Calculated properties

| compound | symmetry | system | method | remark | surface ionization potential (IP) [eV] |
|---|---|---|---|---|---|
| SrBi2Ta2O9 (strontium bismuth tantalum oxide) | Aea2, #41 | (010) facet, outermost layer SrO, subsurface 2 O, from the bulk band edges | r2SCAN meta-GGA | - | 3.87 |
| (0001)-oriented NiInGaF6 surface | P312, #149 | outermost layer half a plane of In, subsurface 3 F, from the bulk band edges | HSE06 hybrid DFT | - | 6.47 |
| (0001)-oriented CaIr2P2 surface | P3221, #154 | outermost layer half a plane of CaIr, subsurface P, from the bulk band edges | HSE06 hybrid DFT | - | 4.60 |
| (0001)-oriented CaMn2P2 surface | P-3m1, #164 | outermost layer half a plane of Ca, subsurface P, from the bulk band edges | r2SCAN meta-GGA | The ionisation energy lies outside the usual range, so it may be wrong | 1.67 |
| (100)-oriented LaZnPO surface | P4/nmm, #129 | outermost layer LaZnPO, subsurface LaZnPO, from the bulk band edges | r2SCAN meta-GGA | - | 3.94 |
| Tl3VSe4 | I-43m | (110) surface, ending in half a plane of Tl over Se, from the bulk band edges | HSE06 hybrid DFT | - | 5.53 |
| (100)-oriented β-cobaltous sulfate surface | - | outermost layer O, subsurface S and 3 O, from the bulk band edges | r2SCAN+U | - | 9.69 |
| Sr4BiSbO | I4mm | (110) surface, ending in half a plane of Sr over Sr2BiSbO, from the bulk band edges | r2SCAN+rVV10 | - | 2.51 |